Na3Ca2BiO6 in Fddd, orthorhombic was studied in DFT-r2SCAN, where its total magnetic moment per formula unit equals 0.00 μB.
NaPdBr4 in P21/c, monoclinic was studied in r2SCAN+rVV10, where its total magnetic moment per formula unit equals 0.00 μB.
LaMnGe2O7 in Cmme was studied in PBE+U, where its total magnetic moment per formula unit equals 0.00 μB.
Within DFT-r2SCAN, CaEr3Co7Si7 in P4/nmm (remark: 4f moments left out) is found to have a total magnetic moment per formula unit of 0.00 μB.
Within DFT-PBEsol, HfZrV2O8 in C222, orthorhombic (remark: another spin order may be lower) is found to have a total magnetic moment per formula unit of 1.97 μB.
CoP3O9 in Pccn, orthorhombic was studied in r2SCAN+U, where its total magnetic moment per formula unit equals 0.00 μB.
Within r2SCAN+U, Mn2SiO5 in C2/c, monoclinic is found to have a total magnetic moment per formula unit of 8.0 μB.
Within r2SCAN+rVV10, Zr2SiSb3 in P-4m2, tetragonal is found to have a total magnetic moment per formula unit of 0.00 μB.
V3S4 (trivanadium tetrasulfide) in C2/m, monoclinic was studied in PBE+rVV10L (remark: other calculations of this phase find no net moment), where its total magnetic moment per formula unit equals 1.89 μB.
Cs2CoO3 in I212121, orthorhombic was studied in r2SCAN+U, where its total magnetic moment per formula unit equals 0.00 μB.
La2Al2Ge in Cmcm, orthorhombic was studied in DFT-r2SCAN (remark: the magnetic order is undecided), where its total magnetic moment per formula unit equals 0.54 μB.
Within r2SCAN+rVV10, SiP (silicon phosphide) in P63/mmc, hexagonal is found to have a total magnetic moment per formula unit of 0.00 μB.